| Crystal | Symmetry | Method | Result |
|---|---|---|---|
| intermetallic FePt4 | R-3m | MACE-MPA-0 (machine-learned potential) | conventional cell volume (hexagonal axes, 15 atoms) 226.8 Å³; volume per atom 15.12 Å³ |
| CsRbAuP (cesium rubidium gold phosphide) | Ama2 | LDA | conventional cell volume (Z = 4) 476.6 Å³; volume per atom 29.79 Å³ |
| tin monoxide (SnO) | P6_3/m | PBE | conventional cell volume 259.4 Å³; number of atoms in the cell 12 |
| intermetallic Ba2Zn2Pb | C2/c | HSE06 | conventional cell volume (20 atoms) 647.7 Å³ |
| AgBa2Fe2N3 | Cc | MACE-MPA-0 (machine-learned potential) | conventional cell volume 570.7 Å³; number of formula units Z 4 |
| Zn2TeS | Cm | SevenNet-l3i5 (machine-learned potential) | conventional cell volume (16 atoms) 397.9 Å³; volume per atom 24.87 Å³ |
| LaLu2TaO7 (lanthanum lutetium tantalum oxide) | Cmcm | r2SCAN | conventional cell volume 589.8 Å³; number of formula units Z 4; volume per atom 13.40 Å³ |
| BaIn2Te4 | P4/nbm | MACE-MPA-0 (machine-learned potential) | conventional cell volume 560.6 Å³; number of formula units Z 2 |